{"compound": "AlGaBaS4", "space_group": "P4/nbm", "method": "PET-OMat-S (machine-learned potential)", "bulk modulus [GPa]": 30}